Simulation summary

Within r²SCAN+U+rVV10, TlBiCuCl6 (C2) is found to have a thallium 6s occupation number per atom of 2.0, a thallium 6s band centre (filled states only, valence band top at zero) of -2.80 eV, a thallium 6p occupation number per atom of 0.7, a bismuth 6s occupation number per atom of 2.0, a bismuth 6s band centre (filled states only, valence band top at zero) of -9.03 eV and a bismuth 6p occupation number per atom of 1.8.